DFT results

formula	symmetry	theory	result
orthorhombic Ga₂Rh₂Sr	Fddd	r²SCAN	stiffness coefficient c11 90.7 GPa; stiffness coefficient c12 58.8 GPa; stiffness coefficient c13 70.9 GPa; stiffness coefficient c22 162 GPa; stiffness coefficient c23 76.1 GPa; stiffness coefficient c33 158 GPa
double perovskite MoMnBa₂O₆	-	r2SCAN+U	stiffness coefficient c11 208 GPa; stiffness coefficient c12 96.2 GPa; stiffness coefficient c44 78.5 GPa
tetragonal Rh₉W₂Ti	P4/mmm	r²SCAN	stiffness coefficient c11 459 GPa; stiffness coefficient c12 203 GPa; stiffness coefficient c13 203 GPa; stiffness coefficient c33 450 GPa; stiffness coefficient c44 201 GPa; stiffness coefficient c66 209 GPa
hexagonal MgNa₂Si	P6₃/mmc	r²SCAN	stiffness coefficient c11 83.9 GPa; stiffness coefficient c12 20.0 GPa; stiffness coefficient c13 9.3 GPa; stiffness coefficient c33 47.5 GPa; stiffness coefficient c44 20.1 GPa
rhombohedral HfBi₂CaO₆	R3	r²SCAN	stiffness coefficient c11 138 GPa; stiffness coefficient c12 92.5 GPa; stiffness coefficient c13 29.0 GPa; stiffness coefficient c33 91.6 GPa; stiffness coefficient c44 28.2 GPa; stiffness coefficient c14 12.6 GPa
monoclinic ErNaO₂	C2/c	r²SCAN	stiffness coefficient c46 -10.7 GPa
monoclinic C₆H₃F₃	C2/c	r2SCAN+rVV10	stiffness coefficient c44 0.1 GPa; stiffness coefficient c55 3.0 GPa; stiffness coefficient c66 11.1 GPa; stiffness coefficient c15 3.8 GPa; stiffness coefficient c25 1.4 GPa; stiffness coefficient c35 -1.7 GPa
Rb2MgCdF6	Fm-3m	r²SCAN	stiffness coefficient c11 131 GPa; stiffness coefficient c12 41.2 GPa; stiffness coefficient c44 31.7 GPa
tetragonal Rh₉CrTi₂	P4/mmm	r²SCAN	stiffness coefficient c11 374 GPa; stiffness coefficient c12 182 GPa; stiffness coefficient c13 181 GPa; stiffness coefficient c33 375 GPa; stiffness coefficient c44 182 GPa; stiffness coefficient c66 180 GPa
monoclinic ScY₂	C2/m	r²SCAN	stiffness coefficient c11 83.1 GPa; stiffness coefficient c12 21.5 GPa; stiffness coefficient c13 23.7 GPa; stiffness coefficient c22 88.9 GPa; stiffness coefficient c23 30.1 GPa; stiffness coefficient c33 85.5 GPa
rhombohedral Sn₄AgNi₂	R3̄m	r²SCAN	stiffness coefficient c11 147 GPa; stiffness coefficient c12 62.5 GPa; stiffness coefficient c13 62.6 GPa; stiffness coefficient c33 146 GPa; stiffness coefficient c44 44.9 GPa; stiffness coefficient c14 -9.9 GPa
tetragonal Fe₂Tb₂SrO₇	P4₂/mnm	r2SCAN+U	stiffness coefficient c11 255 GPa; stiffness coefficient c12 113 GPa; stiffness coefficient c13 125 GPa; stiffness coefficient c33 251 GPa; stiffness coefficient c44 89.4 GPa; stiffness coefficient c66 78.3 GPa